Calculated properties

Within r2SCAN+U, monoclinic AgF6NiZn [#15] is found to have a net spin moment of 0.11 μ_B/atom.